Task: estimate the r2SCAN meta-GGA result for PbCdNa₂ [F4̄3m].
Answer: reflection dip wavelength λ_dip 410 nm and reflectivity at the bottom of the spectral dip 58 %

Q: What does PET-OMAD-S (machine-learned potential) give for NaLaSrSSe₂ [Cmcm] (remark: without LO-TO splitting)?
A: The highest Γ-point phonon frequency is 283 cm-1.

Task: estimate the r2SCAN meta-GGA result for PdTiP [P6̄2m].
Answer: N_3d(E_F) of Ti in states/(eV·Ti atom) 1.12, N_4d(E_F) of Pd in states/(eV·Pd atom) 0.14 and N_3p(E_F) of P in states/(eV·P atom) 0.057

Q: What does BEEF-vdW give for Ni₂PtHf [P4/mmm] (same cell size and shape as HfPtPd₂)?
A: The wavenumber of the lowest-lying optical phonon at the Brillouin zone centre (negative if imaginary) is 74.21 cm-1.

Task: estimate the r2SCAN+rVV10 result for TlMgBr2Cl [P4/mmm].
Answer: density-of-states mass of conduction electrons 0.34 m_0, effective conduction band density of states (300 K) 5e+18 cm^-3, energy offset of the second conduction band from the first 1.36 eV, m_h* 1.2 m_0, DOS effective mass m*_DOS (holes) 4.1 m_0 and effective density of states in the valence band at 300 K 2e+20 cm^-3

Task: estimate the r2SCAN+U result for LiMn₂O₁₀P₂ [P1].
Answer: energy separation between the spin-up and spin-down valence band maxima 0.19 eV and opposite-spin conduction band edge above the CBM 1.62 eV

Q: What does DFT (PBEsol) give for AlB2-type Ga₂Ba?
A: The volume is 27.7 A^3/atom.

Task: estimate the r2SCAN+rVV10 result for Ag₃TlLi₂Br₆ [C2/m].
Answer: average electron effective mass 0.61 m_0

Task: estimate the r2SCAN meta-GGA result for Co migration by the interstitial mechanism in MgO [Fm-3m] (rock-salt, charge 0, unpaired electrons: 1).
Answer: 3D migration energy barrier E_m 0.10 eV

Q: What does HSE06 with spin-orbit coupling give for ZnK₂Ge₂O₆ [C222₁]?
A: The computed E_gap is 4.80 eV.

Q: What does rev-vdW-DF2 give for GePb₈C₃ [P3m1] (under biaxial strain of +0.5% in the (0001) plane)?
A: The near-Fermi-level density of states (DOS, window half-width ≈ 0.4 eV) is 0.433 states/eV per atom, the total energy per atom referenced to zero strain is 0.246 meV/atom and the average of the two in-plane principal stresses (tension taken as positive) is 0.463 GPa.

Q: What does r2SCAN meta-GGA give for the (112̄4) Ni2In-type GaNiMn surface?
A: The surface energy σ is 1.64 J m-2.